With DFT-r2SCAN, we obtain for YAm5N6 (space group C2/m) a V/N of 15.5 Å³ per atom. Calculations on Ta3PtN (space group P2_1/m) with DFT-r2SCAN yield a V/N of 14.6 Å³ per atom. Calculations on YCrS3 (space group Pnma) with DFT-r2SCAN yield an electron effective mass along the a axis of 0.66 mₑ, a c-axis electron effective mass of 0.77 mₑ and an electron m* (∥ b) of 4.6 mₑ. Calculations on Ta2PtS6 (space group C2/m) with r²SCAN+rVV10 yield a platinum 5d occupation number per atom of 8.5, an occupied Pt 5d band center relative to the Fermi level of -3.57 eV, a tantalum 5d occupation number per atom of 3.6, a sulfur 3p occupation number per atom of 4.4 and an occupied S 3p band center relative to the Fermi level of -3.57 eV. With DFT-r2SCAN, we obtain for 3C-SiC (001) covered by TiAl an interface energy per unit area of 1.59 J/m². Calculations on RaSrCu2O4 (space group P4/mmm) with r²SCAN+U yield a Cu-site V_zz of -2.78 ×10²¹ V/m², an EFG asymmetry parameter η at the Cu site of 0.00, an unsigned quadrupole coupling constant (QCC) of Cu of 14.8 MHz, a highest-frequency Cu NQR line of 7.38 MHz, an O-site V_zz of 13.5 ×10²¹ V/m² and an EFG asymmetry parameter η at the O site of 0.51. Calculations on Zr8Pd3In (space group P4/mmm) with DFT-r2SCAN yield a plasma frequency ω_p of 3.65 eV, an rms electron group velocity at E_F of 3.73 ×10⁵ m/s, a ρλ of 15.1 ×10⁻¹⁶ Ω m², a minimum plasma frequency of 2.80 eV, an ω_p,max of 4.01 eV and a resistivity–mean free path product along the best axis of 12.5 ×10⁻¹⁶ Ω m². Calculations on Fr2ZrI6 (space group Fm-3m) with r²SCAN+rVV10 yield a Fr-site V_zz of 0.00 ×10²¹ V/m², a Zr-site V_zz of 0.00 ×10²¹ V/m², an I-site V_zz of 19.7 ×10²¹ V/m², an EFG asymmetry parameter η at the I site of 0.00, an unsigned quadrupole coupling constant (QCC) of I of 327 MHz and a highest-frequency I NQR line of 98.1 MHz. Calculations on Pd12In3Ga (space group P4/mmm) with DFT-r2SCAN yield a palladium 4d occupation number per atom of 9.3, an occupied Pd 4d band center relative to the Fermi level of -2.54 eV, an indium 5s occupation number per atom of 1.1, an occupied In 5s band center relative to the Fermi level of -6.00 eV, an indium 5p occupation number per atom of 1.9 and an occupied In 5p band center relative to the Fermi level of -3.61 eV. With DFT-r2SCAN, we obtain for SrCu5Ga7 (space group Imm2) an unscreened Drude plasma frequency ħω_p of 5.34 eV, a lowest of the three principal unscreened plasma energies of 5.18 eV, a lowest plasmon excitation energy of 14.24 eV, a −ε_1/ε_2 at 633 nm of 0.48, a solar-weighted absorptance of an optically thick sample of 29 % and a visible light transmission (VLT) through a 10 nm film of 14 %. With DFT-r2SCAN, we obtain for La2YNi2 (space group Cmmm) a ⟨V_Bader⟩(La) of 25.9 Å³, a ⟨V_Bader⟩(Y) of 30.9 Å³ and a ⟨V_Bader⟩(Ni) of 21.2 Å³. Calculations on lanthanum oxyselenide (space group P-3m1) with DFT-r2SCAN yield a selenium 4p occupation number per atom of 4.7 and a DOS-weighted average of E − E_VBM over occupied Se 4p states of -1.14 eV. Calculations on Rb3Y2CrSe6 (space group C2/m) with r²SCAN+rVV10 yield a hull distance of 43 meV per atom, a cohesive energy E_c of 4.28 eV/atom and a ρ_calc of 4.69 g cm⁻³. Calculations on FeIn2O4 (space group I41/amd) (at 300 K) with r²SCAN+U yield a wavenumber below which vibrational modes carry 50% of the heat current of 51 cm⁻¹ and a wavenumber below which vibrational modes carry 90% of the heat current of 148 cm⁻¹. Calculations on an excess electron self-trapped as a small polaron in pyrite-type CdS2 with DFT-r2SCAN yield a polaron binding energy of 0.65 eV, an E_c − E_t of 1.68 eV, a distortion energy E_dist of 1.03 eV and a hopping activation energy E_a of 0.60 eV. Calculations on Ba2Mg(BO3)2 (space group R-3m) with DFT-r2SCAN yield a hull distance of 0.0 meV per atom, a cohesive energy E_c of 6.22 eV/atom and a ρ_calc of 5.05 g cm⁻³. Calculations on Li2Sr5Cl12 (space group C2/m) with DFT-HSE06 yield a calculated E_g (direct) of 6.24 eV and a calculated E_g (with SOC) of 6.19 eV. Calculations on niccolite (nickel arsenide) ((10-10) biaxial strain, ε_∥ = +3%, ε_⊥ = 0) with DFT-r2SCAN yield a mean nearest-neighbor separation of 2.465 Å, a minimum first-shell distance around As of 2.465 Å and a longest center-to-vertex distance in the As coordination polyhedron of 2.478 Å. Calculations on KCaI2Br (space group P21/m) with r²SCAN+rVV10 yield a DOS effective mass m_d* of the conduction band of 1.1 mₑ, a N_C (300 K) of 2.9e+19 cm⁻³, an energy distance from the lowest conduction band to the next of 0.38 eV, a m_h* of 2.1 mₑ, a m*_DOS,h of 3.2 mₑ and a valence-band effective DOS at 300 K of 1.4e+20 cm⁻³. Calculations on Ta3VNi8Ga4 (space group Pm-3m) with DFT-r2SCAN yield a net spin moment of 0.00 μ_B/atom. With DFT-r2SCAN, we obtain for Y2MgIn (space group Fm-3m) (remark: metallic, and in good metals electrons carry most of the heat) a bulk-to-shear modulus ratio of 1.73, a speed of longitudinal sound waves of 4.45 km s⁻¹, a S-wave velocity V_S of 2.54 km s⁻¹, an average acoustic velocity of 2.83 km s⁻¹, a Debye temp. of 282 K and a κ_ph,min of 0.60 W m⁻¹ K⁻¹. Calculations on V4Cr2Ga3C3 (space group C2/c) with DFT-r2SCAN yield a worst-axis ρ_0λ of 56.1 ×10⁻¹⁶ Ω m². Calculations on Pu5Ga3 (space group I4/mcm) with DFT-r2SCAN yield a 6d-projected local density of states at the Fermi level per eV per plutonium atom of 0.33, a 5f-projected local density of states at the Fermi level per eV per plutonium atom of 1.16, a 4s-projected local density of states at the Fermi level per eV per gallium atom of 0.025 and a 4p-projected local density of states at the Fermi level per eV per gallium atom of 0.34. With DFT-r2SCAN, we obtain for Au4In2BiSb (space group I4/mmm) a density of states at the Fermi level with spin-orbit coupling of 0.41 per eV per atom. With DFT-HSE06, we obtain for Va_{Te} in Sc2TeSe2 (space group Immm) (remark: further charges may be stable) a trap level E_t − E_v (1+/2+) of 1.27 eV, a trap depth E_c − E_t (1+/2+) of 0.07 eV, a trap level E_t − E_v (0/1+) of 1.32 eV and a trap depth E_c − E_t (0/1+) of 0.02 eV. Calculations on La3Ni2Si4 (space group C2/m) with DFT-r2SCAN yield an ε_1 at 633 nm of 4.8 and an imaginary part of the dielectric function at 633 nm of 13. With r²SCAN+rVV10, we obtain for C24H32N8O6S2 (space group P-1) a calculated energy band gap of 3.60 eV. With r²SCAN+D4, we obtain for Mg2KInS4 (space group I-42m) (lattice fixed to that of Mg2AgInS4) a lowest optical-branch frequency at the BZ center (negative for an imaginary mode) of 36.70 cm⁻¹, a mean high-frequency relative permittivity of 4.005, a mean long-wavelength refractive index of 2.001 and an optical birefringence (extraordinary minus ordinary) of 0.086. With r²SCAN+rVV10, we obtain for Y3SnTe2 (space group Immm) a tellurium 5s occupation number per atom of 1.6, an occupied Te 5s band center relative to the Fermi level of -12.68 eV, a tellurium 5p occupation number per atom of 4.5 and an occupied Te 5p band center relative to the Fermi level of -4.36 eV. With rev-vdW-DF2, we obtain for Sr2Cu2HfSe5 (space group C2/m) (remark: doubtful: the gap is so narrow that the bands may be crossed or inverted) a calculated lowest direct bandgap of 0.300 eV. With DFT-r2SCAN, we obtain for LaAuSn (space group F-43m) a maximum longitudinal piezoelectric stress coefficient of 0.39 C m⁻², a highest longitudinal piezoelectric charge constant d of 7.5 pC/N, a maximum shear piezoelectric charge constant of 13.1 pC/N, a magnitude of d_h of 0.0 pC/N, a maximum longitudinal piezoelectric voltage coefficient of 31.9 mV m/N and a highest thickness coupling coefficient k_t² of 0.6 %. With DFT-r2SCAN, we obtain for SrCaAgGe (space group F-43m) an ε_1 at 633 nm of -2.7 and an imaginary part of the dielectric function at 633 nm of 20.